Ni3CoAgNb (#160) by BEEF-vdW -> volume of the unit cell (hexagonal axes) 232.4 Å³, number of formula units Z 3, volume per atom 12.91 Å³
BiAg2AsO6 (#5) by GGA-PBEsol -> unit-cell volume (Z = 2) 271.7 Å³
Nb3Hf3N4O6 (#38) by GGA-PBEsol -> volume of the unit cell 422.6 Å³, number of atoms in the cell 32
Mg2SrAs2 (#164) by r²SCAN -> conventional cell volume 125.2 Å³, number of atoms in the cell 5
gold(I) bromide (#216) by SevenNet-0 (machine-learned potential) -> volume of the unit cell (Z = 4) 244.7 Å³, volume per atom 30.59 Å³
AlNb3C2 (#194) by r²SCAN -> cell volume V (Z = 2) 161.3 Å³
IrLaGe (#129) by vdW-DF3-opt1 -> unit cell volume 128.4 Å³, number of formula units Z 2
Ta2AsP (Imm2) by GGA-PBE -> unit cell volume 134.0 Å³, number of formula units Z 2, volume per atom 16.75 Å³